[a photovoltaic cell's simulation (drift-diffusion, with HSE06's gap and AMSET on r2SCAN's bands)] ZnInPTe (space group P3m1), light: sun, lifetime: 1, gap: HSE06, bands: semilocal: solar cell efficiency = 13.9 %, Voc (solar illumination) = 0.49 V, I_sc per watt of incident sunlight = 404 mA/W, fill factor under solar illumination = 71 %